Computed values

Ni0.25Mn0.75WO4 in #13, random mixed crystal
functional: r2SCAN+U
volume: 11 Å³ per atom

Hf3Sn5S12 in #166
functional: r2SCAN+rVV10
volume: 23 Å³ per atom

Cu2SiSe3 in #14
functional: r2SCAN
volume: 21 Å³ per atom

Nb2Se5 in #15
functional: rev-vdW-DF2
volume: 24 Å³ per atom